Computed values

## PaOBr3 (C2/m)
r²SCAN+rVV10 results
calculated direct band gap with SOC: 1.81 eV

## PtSiP (P21)
r²SCAN results
calculated direct band gap with SOC: 0.63 eV

## Mg2AlPaS6 (R3)
r²SCAN results
calculated direct band gap with SOC: 1.86 eV

## TlPSeS2 (Immm)
r²SCAN+rVV10 results
calculated direct band gap with SOC: 1.49 eV